Compound & Space group & Method & Result \\
\hline
Ta4Mn2Si5 & Ibam, no. 72 & r2SCAN & energy above the ground-state hull 44 meV atom⁻¹; E_coh 6.11 eV atom⁻¹; DOS at EF 0.38 per eV per atom; Sommerfeld parameter γ from the bare DOS at EF 9.9 mJ/(mol K²); theoretical density 10.3 g/cm³; formation energy with SOC -0.506 eV atom⁻¹ \\
Hf3ZrCu2 & P4mm & r2SCAN & energy above the ground-state hull 0.0 meV atom⁻¹; E_coh 5.58 eV atom⁻¹; DOS at EF 0.47 per eV per atom; Sommerfeld parameter γ from the bare DOS at EF 6.60 mJ/(mol K²); theoretical density 11.15 g/cm³; formation energy with SOC -0.151 eV atom⁻¹ \\
Sr2Cu5Ga4 & Fmmm & r2SCAN & energy above the ground-state hull 73 meV atom⁻¹; E_coh 3.38 eV atom⁻¹; DOS at EF 0.38 per eV per atom; Sommerfeld parameter γ from the bare DOS at EF 9.9 mJ/(mol K²); theoretical density 6.33 g/cm³ \\
SrLa5Zn6 & Cmmm, no. 65 & r2SCAN & energy above the ground-state hull 22 meV atom⁻¹; E_coh 2.82 eV atom⁻¹; DOS at EF 0.91 per eV per atom; Sommerfeld parameter γ from the bare DOS at EF 25.7 mJ/(mol K²); theoretical density 6.05 g/cm³ \\
Sr3Os2O9 & R-3m, no. 166 & r2SCAN & energy above the ground-state hull 0.0 meV atom⁻¹; E_coh 5.50 eV atom⁻¹; DOS at EF 0.42 per eV per atom; Sommerfeld parameter γ from the bare DOS at EF 13.9 mJ/(mol K²); theoretical density 7.43 g/cm³; formation energy with SOC -2.131 eV atom⁻¹ \\
YScP2 & P4/mmm, no. 123 & r2SCAN & energy above the ground-state hull 55 meV atom⁻¹; E_coh 5.46 eV atom⁻¹; DOS at EF 0.09 per eV per atom; Sommerfeld parameter γ from the bare DOS at EF 0.84 mJ/(mol K²); theoretical density 3.87 g/cm³ \\
RbFe2Br8 & C2/m & r2SCAN+U+rVV10 & energy above the ground-state hull 95 meV atom⁻¹; DOS at EF 0.11 per eV per atom; Sommerfeld parameter γ from the bare DOS at EF 2.8 mJ/(mol K²); theoretical density 3.70 g/cm³ \\
Y4AgTeSe2 & P2/m, no. 10 & r2SCAN+rVV10 & energy above the ground-state hull 66 meV atom⁻¹; E_coh 5.01 eV atom⁻¹; DOS at EF 0.56 per eV per atom; Sommerfeld parameter γ from the bare DOS at EF 10.64 mJ/(mol K²); theoretical density 6.08 g/cm³; formation energy with SOC -1.452 eV atom⁻¹ \\
LaAc4S5 & I4/m, no. 87 & r2SCAN+rVV10 & energy above the ground-state hull 5 meV atom⁻¹; E_coh 5.85 eV atom⁻¹; DOS at EF 0.53 per eV per atom; Sommerfeld parameter γ from the bare DOS at EF 12.5 mJ/(mol K²); theoretical density 7.29 g/cm³; formation energy with SOC -2.346 eV atom⁻¹ \\
Tl3WO7 & Cmcm, no. 63 & r2SCAN & energy above the ground-state hull 39 meV atom⁻¹; E_coh 4.43 eV atom⁻¹; DOS at EF 0.09 per eV per atom; Sommerfeld parameter γ from the bare DOS at EF 2.2 mJ/(mol K²); theoretical density 9.89 g/cm³; formation energy with SOC -1.293 eV atom⁻¹ \\
LaRu2Ge2 & I4/mmm, no. 139 & r2SCAN & energy above the ground-state hull 0.0 meV atom⁻¹; E_coh 5.59 eV atom⁻¹; DOS at EF 0.38 per eV per atom; Sommerfeld parameter γ from the bare DOS at EF 4.50 mJ/(mol K²); theoretical density 8.58 g/cm³ \\
MgIr3Al2 & Cmmm, no. 65 & r2SCAN & energy above the ground-state hull 0.0 meV atom⁻¹; E_coh 5.94 eV atom⁻¹; DOS at EF 0.17 per eV per atom; Sommerfeld parameter γ from the bare DOS at EF 2.34 mJ/(mol K²); theoretical density 13.21 g/cm³; formation energy with SOC -0.865 eV atom⁻¹ \\
Ni15RhAl4 & P4/mmm & r2SCAN & energy above the ground-state hull 42 meV atom⁻¹; E_coh 4.81 eV atom⁻¹; DOS at EF 0.72 per eV per atom; Sommerfeld parameter γ from the bare DOS at EF 34.0 mJ/(mol K²); theoretical density 8.18 g/cm³ \\
V2MnPd6 & C2/m, no. 12 & r2SCAN & energy above the ground-state hull 68 meV atom⁻¹; E_coh 4.42 eV atom⁻¹; DOS at EF 0.90 per eV per atom; Sommerfeld parameter γ from the bare DOS at EF 19.17 mJ/(mol K²); theoretical density 9.98 g/cm³ \\
Au4Bi3Sb & Pm-3m, no. 221 & r2SCAN+rVV10 & energy above the ground-state hull 44 meV atom⁻¹; E_coh 3.18 eV atom⁻¹; DOS at EF 0.48 per eV per atom; Sommerfeld parameter γ from the bare DOS at EF 9.12 mJ/(mol K²); theoretical density 13.03 g/cm³ \\
La2YRh & Pnma & r2SCAN & energy above the ground-state hull 22 meV atom⁻¹; E_coh 4.82 eV atom⁻¹; DOS at EF 0.89 per eV per atom; Sommerfeld parameter γ from the bare DOS at EF 8.40 mJ/(mol K²); theoretical density 6.44 g/cm³ \\